We ran r2SCAN on NbNi3Pd2 in Cmmm and found that its energy above the hull (EAH) is 111 meV/atom, its atomization energy per atom is 4.95 eV/atom, its electronic DOS g(EF) is 0.60 per eV per atom, its band-structure Sommerfeld coefficient γ_band is 8.40 mJ/(mol K²) and its density is 10.22 g/cc. When Ag4ZnAl in Cmmm is calculated with r2SCAN, the energy above the hull (EAH) is 21 meV/atom, the atomization energy per atom is 2.80 eV/atom, the electronic DOS g(EF) is 0.24 per eV per atom, the band-structure Sommerfeld coefficient γ_band is 3.36 mJ/(mol K²) and the density is 8.94 g/cc. We ran r2SCAN on Y3C2 in R-3c and found that its energy above the hull (EAH) is 97 meV/atom, its atomization energy per atom is 5.86 eV/atom, its electronic DOS g(EF) is 0.40 per eV per atom, its band-structure Sommerfeld coefficient γ_band is 4.75 mJ/(mol K²) and its density is 4.91 g/cc. We ran r2SCAN on Pt3Ga5Si in C2/c and found that its energy above the hull (EAH) is 1 meV/atom, its atomization energy per atom is 4.60 eV/atom, its electronic DOS g(EF) is 0.37 per eV per atom, its band-structure Sommerfeld coefficient γ_band is 7.83 mJ/(mol K²), its density is 10.37 g/cc and its heat of formation with spin-orbit effects included is -0.600 eV/atom. We ran r2SCAN on LaMgPd2Zn2 in P-3m1 and found that its energy above the hull (EAH) is 23 meV/atom, its atomization energy per atom is 3.43 eV/atom, its electronic DOS g(EF) is 0.40 per eV per atom, its band-structure Sommerfeld coefficient γ_band is 5.70 mJ/(mol K²) and its density is 7.23 g/cc. We ran r2SCAN on TiW4 in C2/m and found that its energy above the hull (EAH) is 28 meV/atom, its atomization energy per atom is 7.37 eV/atom, its electronic DOS g(EF) is 0.55 per eV per atom, its band-structure Sommerfeld coefficient γ_band is 6.45 mJ/(mol K²), its density is 16.4 g/cc and its heat of formation with spin-orbit effects included is -0.044 eV/atom. We ran r2SCAN on TaAuAl in P4/nmm and found that its energy above the hull (EAH) is 86 meV/atom, its atomization energy per atom is 5.25 eV/atom, its electronic DOS g(EF) is 0.44 per eV per atom, its band-structure Sommerfeld coefficient γ_band is 3.12 mJ/(mol K²), its density is 13.13 g/cc and its heat of formation with spin-orbit effects included is -0.270 eV/atom. When Mg4In5Sn in P4/mmm is calculated with r2SCAN, the energy above the hull (EAH) is 70 meV/atom, the atomization energy per atom is 2.29 eV/atom, the electronic DOS g(EF) is 0.42 per eV per atom, the band-structure Sommerfeld coefficient γ_band is 10.0 mJ/(mol K²), the density is 5.57 g/cc and the heat of formation with spin-orbit effects included is -0.077 eV/atom. When Na2Mn2CrS6 in C2/m is calculated with r2SCAN, the energy above the hull (EAH) is 18 meV/atom, the atomization energy per atom is 3.79 eV/atom, the electronic DOS g(EF) is 0.30 per eV per atom, the band-structure Sommerfeld coefficient γ_band is 7.9 mJ/(mol K²) and the density is 3.12 g/cc. We ran r2SCAN on Mn2RhIr in I4/mmm and found that its energy above the hull (EAH) is 4 meV/atom, its atomization energy per atom is 5.20 eV/atom, its electronic DOS g(EF) is 0.64 per eV per atom, its band-structure Sommerfeld coefficient γ_band is 6.04 mJ/(mol K²), its density is 12.41 g/cc and its heat of formation with spin-orbit effects included is -0.443 eV/atom. When CuAg2Zn6 in Cmmm is calculated with r2SCAN, the energy above the hull (EAH) is 76 meV/atom, the atomization energy per atom is 2.05 eV/atom, the electronic DOS g(EF) is 0.25 per eV per atom, the band-structure Sommerfeld coefficient γ_band is 5.40 mJ/(mol K²) and the density is 8.27 g/cc. We ran r2SCAN on Ce2Ir3Ge5 in Ibam and found that its energy above the hull (EAH) is 0.0 meV/atom, its atomization energy per atom is 5.68 eV/atom, its electronic DOS g(EF) is 0.59 per eV per atom, its band-structure Sommerfeld coefficient γ_band is 13.9 mJ/(mol K²), its density is 10.94 g/cc and its heat of formation with spin-orbit effects included is -0.803 eV/atom. When Mg2Pd3Sb in P-3m1 is calculated with r2SCAN, the energy above the hull (EAH) is 15 meV/atom, the atomization energy per atom is 3.70 eV/atom, the electronic DOS g(EF) is 0.34 per eV per atom, the band-structure Sommerfeld coefficient γ_band is 4.74 mJ/(mol K²), the density is 8.18 g/cc and the heat of formation with spin-orbit effects included is -0.644 eV/atom. We ran r2SCAN on Hf2NbN3 in C2/m and found that its energy above the hull (EAH) is 73 meV/atom, its atomization energy per atom is 7.24 eV/atom, its electronic DOS g(EF) is 0.33 per eV per atom, its band-structure Sommerfeld coefficient γ_band is 4.62 mJ/(mol K²), its density is 12.01 g/cc and its heat of formation with spin-orbit effects included is -1.648 eV/atom. When Sr4Pd2Au in Cm is calculated with r2SCAN, the energy above the hull (EAH) is 20 meV/atom, the atomization energy per atom is 3.29 eV/atom, the electronic DOS g(EF) is 0.38 per eV per atom, the band-structure Sommerfeld coefficient γ_band is 6.30 mJ/(mol K²), the density is 5.66 g/cc and the heat of formation with spin-orbit effects included is -0.597 eV/atom. When HoCu4Au in F-43m is calculated with r2SCAN (remark: 4f levels left out), the energy above the hull (EAH) is 0.0 meV/atom, the electronic DOS g(EF) is 0.53 per eV per atom, the band-structure Sommerfeld coefficient γ_band is 7.50 mJ/(mol K²), the density is 11.75 g/cc and the heat of formation with spin-orbit effects included is -0.376 eV/atom. We ran r2SCAN on HfZrCO in R3m and found that its energy above the hull (EAH) is 80 meV/atom, its atomization energy per atom is 7.56 eV/atom, its electronic DOS g(EF) is 0.25 per eV per atom, its band-structure Sommerfeld coefficient γ_band is 2.32 mJ/(mol K²), its density is 9.94 g/cc and its heat of formation with spin-orbit effects included is -1.932 eV/atom. When Ag3IF3 in C2/m is calculated with r2SCAN, the energy above the hull (EAH) is 39 meV/atom, the atomization energy per atom is 2.79 eV/atom, the electronic DOS g(EF) is 0.70 per eV per atom, the band-structure Sommerfeld coefficient γ_band is 11.48 mJ/(mol K²), the density is 6.32 g/cc and the heat of formation with spin-orbit effects included is -0.999 eV/atom. We ran r2SCAN on Ta3V3Rh2 in Pmm2 and found that its energy above the hull (EAH) is 66 meV/atom, its atomization energy per atom is 6.40 eV/atom, its electronic DOS g(EF) is 0.52 per eV per atom, its band-structure Sommerfeld coefficient γ_band is 9.84 mJ/(mol K²), its density is 12.24 g/cc and its heat of formation with spin-orbit effects included is -0.304 eV/atom. We ran r2SCAN on SrLaNi10 in Pmmm and found that its energy above the hull (EAH) is 20 meV/atom, its atomization energy per atom is 4.46 eV/atom, its electronic DOS g(EF) is 0.72 per eV per atom, its band-structure Sommerfeld coefficient γ_band is 20.4 mJ/(mol K²) and its density is 8.01 g/cc. We ran r2SCAN on Sr2Ag2In in C2/c and found that its energy above the hull (EAH) is 1 meV/atom, its atomization energy per atom is 2.74 eV/atom, its electronic DOS g(EF) is 0.62 per eV per atom, its band-structure Sommerfeld coefficient γ_band is 7.35 mJ/(mol K²) and its density is 5.93 g/cc. When V2Ni6Cu in P42/mnm is calculated with r2SCAN, the energy above the hull (EAH) is 53 meV/atom, the atomization energy per atom is 4.72 eV/atom, the electronic DOS g(EF) is 0.88 per eV per atom, the band-structure Sommerfeld coefficient γ_band is 18.54 mJ/(mol K²) and the density is 8.73 g/cc. When ScZrNi2Al4 in Amm2 is calculated with r2SCAN, the energy above the hull (EAH) is 0.0 meV/atom, the atomization energy per atom is 4.86 eV/atom, the electronic DOS g(EF) is 0.24 per eV per atom, the band-structure Sommerfeld coefficient γ_band is 4.64 mJ/(mol K²) and the density is 4.79 g/cc. We ran r2SCAN on Ca8RhBi2 in C2/m and found that its energy above the hull (EAH) is 106 meV/atom, its atomization energy per atom is 2.94 eV/atom, its electronic DOS g(EF) is 0.38 per eV per atom, its band-structure Sommerfeld coefficient γ_band is 9.9 mJ/(mol K²), its density is 3.94 g/cc and its heat of formation with spin-orbit effects included is -0.502 eV/atom.